According to r2SCAN with spin–orbit coupling, 2H-lead diiodide in P-3m1 has a spin-orbit-induced spin splitting in the valence band of 0.00 meV, a valence-band spin-splitting coefficient α of 0.00 eV Å, a CB spin splitting of 0.00 meV and a coefficient α of the linear-in-k spin splitting in the conduction band of 0.00 eV Å.